Simulation summary

With r²SCAN, we obtain for SrZn3 (No. 62) a unit cell volume of 349.8 Å³ and a number of atoms in the cell of 16. With mBEEF, we obtain for FH2Na3 (No. 164) a unit cell volume (6 atoms) of 79.08 Å³. With GGA-PBEsol, we obtain for BCuHg2S4 (No. 82) a unit cell volume (16 atoms) of 300.9 Å³. Calculations on AlBaGeH (No. 156) with r²SCAN yield a unit cell volume (4 atoms) of 86.63 Å³. With r²SCAN, we obtain for mercury gallium telluride (HgGa2Te4) (No. 121) a unit cell volume of 453.7 Å³ and a number of atoms in the cell of 14. With GGA-PBE, we obtain for GeN2Sn (No. 166) a unit cell volume (hexagonal axes) of 159.2 Å³ and a number of formula units Z of 3. With r2SCAN+D4, we obtain for As2Si2Te5 (No. 164) a unit cell volume (Z = 1) of 237.5 Å³ and a volume per atom of 26.39 Å³. Calculations on H3Mn7Ti5 (No. 143) with r²SCAN yield a unit cell volume of 184.7 Å³ and a number of formula units Z of 1.